First-principles data

Formula & Symmetry & Theory & Result \\
\hline
Cu$_{2}$MnO$_{4}$ & I4$_{1}$/amd & r2SCAN+U shifted to the HSE06 gap & computed onset above band gap 0.13 eV; onset of direct absorption at 10 per μm 1.97 eV; direct absorption at 589 nm 39 per μm; efficiency of an ideal solar cell 0.5 μm thick by direct absorption 27.6 % \\
TiTa$_{6}$C$_{3}$S$_{6}$ & C2/m & DFT (r2SCAN) & site moments (Ti) 1.01 μB \\
BaLuTe2Cl & P4/mmm & PET-MAD-S 1.6 (machine-learned potential) & lowest optical phonon at the zone centre (negative if imaginary) -29.81 cm⁻¹ \\
AgCu$_{2}$F$_{6}$ & P2$_{1}$/c & r2SCAN+U & mean Bader basin volume (Ag) 15.2 Å³; mean Bader basin volume (Cu) 9.4 Å³; mean Bader basin volume (F) 13.2 Å³ \\